DFT results

Ba2AgAl4Si3 in P-4m2; r2SCAN; states at the Fermi level 0.31 per eV per atom
orthorhombic PtNi$_{3}$Ge$_{2}$Si$_{2}$ in Amm2; SevenNet-0 (machine-learned potential); energy of formation -0.35 eV per atom
orthorhombic SrAg$_{2}$GaAl in Imm2; r2SCAN; permittivity at 633 nm (ε1) -6.3; permittivity at 633 nm (ε2) 22
ErIG (Er$_{3}$Fe$_{5}$O$_{12}$); r2SCAN; density 6.99 g/cm³; energy above competing phases -9 meV/atom [measured: density 6.87 g/cm³ (garnet, X-ray density)]
monoclinic Rb$_{2}$LiVBr$_{6}$ in C2/m; r2SCAN+U+rVV10; hole mass (at 26° from [10−1]) 8.9 m_e; hole mass (at 11° from [101]) 11 m_e; hole mass (along b) 13 m_e
tetragonal Mg$_{6}$NiMnO$_{8}$ in P4/mmm, at 300 kelvin; r2SCAN+U; lattice thermal conductivity (a) 28 W/(m K); lattice thermal conductivity (b) 28 W/(m K); lattice thermal conductivity (c) 22 W/(m K)
hexagonal Nd$_{2}$Ni$_{2}$GeSi in P$\bar{6}$m2; PBEsol; volume 18.9 Å³ per atom
Li3Ba2AgTe4 in P-3m1; r2SCAN+rVV10; net moment 0.00 μB per atom